## Y5SbSe5 [C2/m], 121Sb Mössbauer spectrum
r2SCAN+rVV10 results
Sb isomer shift relative to InSb: 1.68 mm/s
Sb Mössbauer quadrupole coupling constant e²qQ: -0.41 mm/s
EFG tensor eigenvalue V_zz for Sb: 0.93 ×10²¹ V/m²
Sb quadrupolar asymmetry parameter η_Q: 0.83

## monoclinic CsSbSiS4 [P21/m], 121Sb Mössbauer spectrum
r2SCAN+rVV10 results
Sb isomer shift relative to InSb: -6.88 mm/s
Sb Mössbauer quadrupole coupling constant e²qQ: 6.91 mm/s
EFG tensor eigenvalue V_zz for Sb: -15.8 ×10²¹ V/m²
Sb quadrupolar asymmetry parameter η_Q: 0.41